{"compound": "Zr6CoGa2", "space_group": "P-62m, no. 189", "method": "MACE-MPA-0 (machine-learned potential)", "volume of the conventional unit cell (Z = 1) [Å³]": 177.9, "volume per atom [Å³]": 19.76}
{"compound": "CsLiCl2", "space_group": "P4/nmm, no. 129", "method": "r2SCAN+rVV10", "unit cell volume [Å³]": 221.3, "number of formula units Z": 2}
{"compound": "Mg2Hg2Te3Se", "space_group": "Pm, no. 6", "method": "WC", "unit cell volume [Å³]": 254.7, "number of atoms in the cell": 8}
{"compound": "Rb2Os2Mo6O27", "space_group": "R-3, no. 148", "method": "r2SCAN+U", "volume of the unit cell (hexagonal axes, Z = 3) [Å³]": 2100}
{"compound": "Ga2Al3P3As2", "space_group": "Cm", "method": "PET-OMAD-S (machine-learned potential)", "unit cell volume [Å³]": 425.4, "number of formula units Z": 2}
{"compound": "PtGaSe", "space_group": "P2_1/c, no. 14", "method": "r²SCAN", "cell volume V (Z = 4) [Å³]": 225.2}
{"compound": "YSc2Ga2N5", "space_group": "R3m, no. 160", "method": "PET-OMat-S (machine-learned potential)", "cell volume V (hexagonal axes, Z = 3) [Å³]": 343.4}
{"compound": "CoPt3Ni4", "space_group": "Imm2, no. 44", "method": "PET-OMat-S (machine-learned potential)", "volume of the conventional unit cell [Å³]": 203.9, "number of formula units Z": 2, "volume per atom [Å³]": 12.74}
{"compound": "C24H14N2O2Se2", "space_group": "P21/c", "method": "HSE06+D3", "cell volume (88 atoms) [Å³]": 942.9}
{"compound": "Ca2MgNP", "space_group": "P4/mmm, no. 123", "method": "WC", "unit cell volume [Å³]": 91.99, "number of atoms in the cell": 5}
{"compound": "hcp Re", "method": "r²SCAN", "cell volume [Å³]": 29.40, "number of atoms in the cell": 2, "volume per atom [Å³]": 14.70}
{"compound": "HfRuRhAl", "space_group": "F-43m", "method": "PET-OMAD-S (machine-learned potential)", "unit-cell volume [Å³]": 238.4, "number of atoms in the cell": 16}
{"compound": "NaFeMnO4", "space_group": "Imma, no. 74", "method": "GGA-PBE", "remark": "not the ground state", "volume of the conventional unit cell (28 atoms) [Å³]": 318.7, "volume per atom [Å³]": 11.38}
{"compound": "Na3GaTiO5", "space_group": "Pna2_1, no. 33", "method": "r2SCANh", "unit cell volume [Å³]": 554.8, "number of atoms in the cell": 40}
{"compound": "Na7LiO4", "space_group": "P-43m, no. 215", "method": "PET-OMAD-S (machine-learned potential)", "unit cell volume [Å³]": 161.7, "number of atoms in the cell": 12}
{"compound": "BaSrAu4", "space_group": "P6/mmm, no. 191", "method": "r²SCAN", "conventional cell volume [Å³]": 160.8, "number of atoms in the cell": 6, "volume per atom [Å³]": 26.80}
{"compound": "SrCaTiZrO6", "space_group": "F-43m, no. 216", "method": "r²SCAN", "unit cell volume [Å³]": 514.8, "number of formula units Z": 4, "volume per atom [Å³]": 12.87}
{"compound": "BiVO4", "space_group": "Cmcm, no. 63", "method": "GGA-PBEsol", "conventional cell volume (Z = 4) [Å³]": 384.4, "volume per atom [Å³]": 16.02}
{"compound": "HfZr5Cu10", "space_group": "I4/mmm, no. 139", "method": "r²SCAN", "conventional cell volume [Å³]": 501.4, "number of formula units Z": 2}
{"compound": "cubic perovskite LaTiO3", "method": "r²SCAN", "cell volume V [Å³]": 60.85, "number of atoms in the cell": 5}
{"compound": "CsGaC2O6", "space_group": "P-1, no. 2", "method": "HSE", "unit cell volume (10 atoms) [Å³]": 137.8}
{"compound": "Sc2Ru3In", "space_group": "Cmmm", "method": "HSE", "volume of the unit cell (Z = 2) [Å³]": 194.4}
{"compound": "BaSrMgWO6", "space_group": "F-43m", "method": "HSE", "unit-cell volume (40 atoms) [Å³]": 513.6, "volume per atom [Å³]": 12.84}
{"compound": "HoFe3BC", "space_group": "P63/mmc", "method": "PET-OMat-S (machine-learned potential)", "unit cell volume [Å³]": 126.7, "number of atoms in the cell": 12}